Calculated properties

Crystal & Symmetry & Functional & Remark & Result \\
\hline
ScInN2 & Pmmn & r2SCAN meta-GGA & - & conventional cell volume 96.63 Å³; number of atoms in the cell 8; volume per atom 12.08 Å³ \\
Sr3AsP & P21/c & r²SCAN+rVV10 & - & unit cell volume (20 atoms) 629.0 Å³ \\
hexagonal Co$_{3}$Si & P6$_{3}$/mmc & GFN1-xTB (tight binding) & - & cell volume V (Z = 2) 83.86 Å³; volume per atom 10.48 Å³ \\
1T-Li$_{2}$NiO$_{2}$ & - & r²SCAN+U & - & volume of the unit cell 41.55 Å³; number of formula units Z 1 \\
rhombohedral Dy$_{6}$BiO$_{12}$ & R-3 & r2SCAN meta-GGA & - & cell volume V (hexagonal axes) 792.3 Å³; number of atoms in the cell 57; volume per atom 13.90 Å³ \\
rhombohedral ScNiO$_{3}$ & R-3c & DFT (PBEsol) & doubtful & cell volume V (hexagonal axes, Z = 6) 284.2 Å³ \\
HfCuGeSi & P4/nmm & DFT (PBEsol) & - & unit cell volume 123.4 Å³; number of formula units Z 2; volume per atom 15.42 Å³ \\
Mg4Mo2O9 & P-3c1 & r²SCAN+rVV10 & - & unit-cell volume (30 atoms) 311.1 Å³; volume per atom 10.37 Å³ \\
orthorhombic LiInOTe & Pmm2 & DFT-LDA & - & volume of the conventional unit cell 80.24 Å³; number of atoms in the cell 4 \\
tetragonal Ba$_{2}$ScO$_{4}$ & I4/mmm & r2SCAN meta-GGA & - & unit cell volume (Z = 2) 231.9 Å³ \\
tetragonal Mg$_{2}$SnSiN$_{4}$ & I-4 & PET-OMAD-S+D3(BJ) (machine-learned potential) & - & cell volume V 191.8 Å³; number of formula units Z 2; volume per atom 11.99 Å³ \\
tetragonal InB$_{3}$As$_{4}$ & P-4m2 & DFT (PBEsol) & - & unit cell volume 132.2 Å³; number of atoms in the cell 8 \\